| compound | space group | functional | result |
|---|---|---|---|
| tetragonal Rb2AgPuCl6 | #87 | r²SCAN+rVV10 | saturation magnetisation μ_0M_s 0.20 T |
| rhombohedral Cs2Y7CBr18 | #148 | r²SCAN+rVV10 | saturation magnetisation μ_0M_s 0.013 T; spin polarisation at the Fermi level 100 % |
| Ca5La | Amm2 | DFT (r2SCAN) | saturation magnetisation μ_0M_s 0.039 T; spin polarisation at the Fermi level 24 % |
| monoclinic TlNiRu2O8 | #12 | r²SCAN+U | saturation magnetisation μ_0M_s 0.063 T; spin polarisation at the Fermi level 100 % |